We ran r2SCAN+rVV10 on KOH·5H₂O (space group P1, no. 1) and found that its volume of the conventional unit cell is 288.0 Å³, its number of atoms in the cell is 36 and its volume per atom is 8.000 Å³. We ran HSE06 on Ca₃Ag₂Al (space group P4/mmm, no. 123) and found that its unit cell volume is 157.3 Å³, its number of atoms in the cell is 6 and its volume per atom is 26.22 Å³. When CoPt₃Al₄ (space group R3, no. 146) is calculated with r2SCAN-L, the cell volume (hexagonal axes, 24 atoms) is 337.4 Å³ and the volume per atom is 14.06 Å³. We ran GGA-PBE on In₃GaSb₄ (space group P-43m, no. 215) and found that its unit cell volume is 278.8 Å³, its number of formula units Z is 1 and its volume per atom is 34.85 Å³. We ran r²SCAN on BaAg₂Zn₃ (space group Cmcm, no. 63) and found that its unit cell volume (24 atoms) is 514.8 Å³ and its volume per atom is 21.45 Å³. When Ba₂ZrTiO₆ (space group Pmm2, no. 25) is calculated with WC, the unit-cell volume is 138.3 Å³ and the number of formula units Z is 1. We ran r²SCAN on RbHgBr₃ (space group Pm-3m, no. 221) and found that its conventional cell volume is 173.5 Å³ and its number of formula units Z is 1. When open-framework Si (Si24) is calculated with vdW-DF-C09, the cell volume is 531.2 Å³ and the number of atoms in the cell is 24. We ran HSE06 on Au₃VS₃Se (space group R3m, no. 160) and found that its volume of the conventional unit cell (hexagonal axes) is 620.8 Å³ and its number of atoms in the cell is 24. When In₃AlP₃As (space group Amm2, no. 38) is calculated with GGA-PBEsol, the cell volume (16 atoms) is 395.4 Å³. We ran r²SCAN on KPdBrF₂ (space group Cmcm, no. 63) and found that its unit cell volume is 374.8 Å³, its number of atoms in the cell is 20 and its volume per atom is 18.74 Å³. When Mn3Cr2N5 (space group Cmc21) is calculated with r2SCAN+rVV10, the unit cell volume (40 atoms) is 447.6 Å³. When CaC2-type LuC₂ is calculated with B3LYP, the conventional cell volume is 79.86 Å³ and the number of atoms in the cell is 6. We ran r²SCAN on TiNbCu₂Sn₄ (space group P4mm, no. 99) and found that its unit-cell volume is 149.2 Å³, its number of atoms in the cell is 8 and its volume per atom is 18.65 Å³. We ran GGA-PBE on InAlSbBi (space group R3m, no. 160) and found that its volume of the unit cell (hexagonal axes, Z = 3) is 418.7 Å³ and its volume per atom is 34.89 Å³. We ran rVV10 on InS (space group C2/m, no. 12) and found that its conventional cell volume is 219.6 Å³ and its number of formula units Z is 4. When SrSbS₂I (space group P2₁/m, no. 11) is calculated with GGA-PBEsol, the unit cell volume (10 atoms) is 325.0 Å³ and the volume per atom is 32.50 Å³. We ran PBE+D3(BJ) on MoReS₃Se (space group P3m1, no. 156) and found that its unit-cell volume (Z = 2) is 211.8 Å³. We ran r²SCAN on Sr₂Ag₄Zn₃Al (space group P-4m2, no. 115) and found that its volume of the conventional unit cell is 217.6 Å³ and its number of formula units Z is 1. We ran HSEsol on BaY₂ZnO₅ (space group Pnma, no. 62) and found that its unit cell volume (Z = 4) is 482.4 Å³ and its volume per atom is 13.40 Å³. We ran r2SCAN+U+rVV10 on Cs₂CaMnBr₆ (space group P-3m1, no. 164) and found that its unit cell volume (10 atoms) is 341.0 Å³ and its volume per atom is 34.10 Å³. We ran r2SCAN+D3(BJ)-ATM+SOC on Ru₂PtCuAl₂ (space group Cmmm, no. 65) and found that its unit-cell volume (12 atoms) is 158.0 Å³. When PdNi₃Si₄ (space group Pm, no. 6) is calculated with r²SCAN, the unit cell volume (Z = 1) is 101.2 Å³. When Ga₂SSe₂ (space group Cc, no. 9) is calculated with PET-OMAD-S+D3(BJ) (machine-learned potential), the unit cell volume (20 atoms) is 446.0 Å³.